MgPd9Bi2 [P4/mmm] / r2SCAN / interband ε2 averaged over 800–2500 nm: 49
ZrSi2 on Si(001), with segregated W / r2SCAN / specific interfacial energy: 1.10 J/m^2
MnCu4Ga [Cmmm] / r2SCAN / EFG Vzz (Mn): -1.48 ×10²¹ V/m² / quadrupole asymmetry parameter for manganese: 0.31 / magnitude of e²qQ/h at the Mn site: 11.8 MHz / highest pure quadrupole resonance frequency of manganese: 3.48 MHz / EFG Vzz (Ga): 1.25 ×10²¹ V/m² / quadrupole asymmetry parameter for gallium: 0.81
rhombohedral GaCdAsS [R3m] / LDA / compression modulus: 72 GPa